Computed values

When the magnesium indium tungsten oxide MgIn<sub>6</sub>WO<sub>12</sub> (P-1) is calculated with r2SCAN+U, the K/G is 2.57, the P-wave velocity V<sub>P</sub> is 5.87 km/s, the shear sound velocity is 2.97 km/s, the mean sound speed is 3.33 km/s, the Debye temperature θ<sub>D</sub> is 426 K and the glass limit of κ<sub>lat</sub> is 1.2 W/m·K.
We ran DFT-r2SCAN on IrAuZn2 (P4/mmm) (remark: metallic, and in good metals electrons carry most of the heat) and found that its K/G is 2.82, its P-wave velocity V<sub>P</sub> is 4.28 km/s, its shear sound velocity is 2.10 km/s, its mean sound speed is 2.36 km/s, its Debye temperature θ<sub>D</sub> is 289 K and its glass limit of κ<sub>lat</sub> is 0.80 W/m·K.
We ran DFT-r2SCAN on intermetallic CrIr<sub>4</sub> (I4/m) (remark: metallic, and in good metals electrons carry most of the heat) and found that its K/G is 1.52, its P-wave velocity V<sub>P</sub> is 5.49 km/s, its shear sound velocity is 3.25 km/s, its mean sound speed is 3.60 km/s, its Debye temperature θ<sub>D</sub> is 445 K and its glass limit of κ<sub>lat</sub> is 1.2 W/m·K.
When Ni<sub>2</sub>CoP<sub>2</sub>O<sub>8</sub> (P2<sub>1</sub>) is calculated with r2SCAN+U, the K/G is 1.93, the P-wave velocity V<sub>P</sub> is 6.55 km/s, the shear sound velocity is 3.63 km/s, the mean sound speed is 4.04 km/s, the Debye temperature θ<sub>D</sub> is 543 K and the glass limit of κ<sub>lat</sub> is 1.6 W/m·K.